First-principles data

DFT (r2SCAN) run on ZrVB3 (space group Cmcm) finished: 4d-projected electron count per Zr site in the occupied bands = 3.0, DOS-weighted average of E − EF over occupied Zr 4d states = -3.79 eV, 3d-projected electron count per V site in the occupied bands = 3.8, DOS-weighted average of E − EF over occupied V 3d states = -2.19 eV, 2p-projected electron count per B site in the occupied bands = 2.5, DOS-weighted average of E − EF over occupied B 2p states = -4.47 eV
DFT (PBEsol) run on HgCd4SSe4 (space group R3m), +1.6% biaxial strain in the (0001) plane (remark: without LO-TO splitting) finished: highest-frequency Γ mode without LO–TO splitting = 266 cm⁻¹
DFT (r2SCAN) run on BaGaON (space group Pca21) (remark: without LO-TO splitting) finished: highest-frequency Γ mode without LO–TO splitting = 743 cm⁻¹
DFT (r2SCAN) run on Mn3Pd4Al (space group I4/mmm) finished: electronic density of states at the Fermi level N(EF) = 0.30 per eV per atom
r2SCAN+rVV10 run on PdNb2Se6 (space group Cc) finished: interlayer sliding barrier = 0.77 meV Å⁻², sliding energy barrier (higher value if there are two interlayer gaps) = 0.77 meV Å⁻²
DFT (r2SCAN) run on NpMnMg2O8 (space group Cmmm) finished: magnetic moment per atom = 0.2 μB per atom
DFT (r2SCAN) run on Os3Zr5La7O28 (space group R-3m) finished: density = 6.69 g cm⁻³, decomposition energy (negative if stable) = 28 meV per atom, cohesive energy = 6.86 eV/atom
r2SCAN+U run on OsCr7Nd8O24 (space group P-1) (remark: 4f levels left out) finished: calculated Eg = 0.6 eV
PET-OMat-S (machine-learned potential) run on In4ZnAs4S (space group R3m) finished: second-order elastic constant C44 = 22.18 GPa, Hill-averaged Poisson ratio = 0.283, longitudinal sound velocity vl (polycrystalline) = 4.031 km/s, isotropic aggregate VS = 2.217 km/s, θD from elastic constants = 242.3 K
r2SCAN+U and HSE06 run on brownmillerite FeMnCa2O5 finished: maximum polar LO phonon wavenumber = 758 cm⁻¹
r2SCAN+rVV10 run on amorphous Sn53Zn30In17 oxide (remark: a learned potential made the glass) finished: 300 K min. thermal conductivity (Cahill-Pohl) = 0.93 W/m·K, high-T Cahill-Watson-Pohl minimum thermal conductivity = 1.0 W/m·K, longitudinal wave velocity = 5.08 km/s, vT = 2.55 km/s
DFT (PBEsol) run on Pt9TiSc2 (space group P4/mmm) finished: density of states N(E) averaged over approximately EF ± 0.4 eV = 0.500 states/eV per atom